## CaCdO2 (P4/mmm)
r2SCAN+SOC results
cell volume (Z = 1): 53.87 Å³
volume per atom: 13.47 Å³

## cubic Laves phase Cu2Mg
DFT (PBEsol) results
cell volume: 335.3 Å³
number of formula units Z: 8

## Ag2S2Sr (C2/c, no. 15)
DFT (PBEsol) results
remark: doubtful: it relaxed to a cell whose proportions differ from the given one's by over 8%
cell volume (20 atoms): 435.5 Å³

## La4O9Sc2 (P3m1, no. 156)
PET-OMAD-S (machine-learned potential) results
remark: doubtful: it relaxed to a cell whose proportions differ from the given one's by over 8%
cell volume: 219.8 Å³
number of atoms in the cell: 15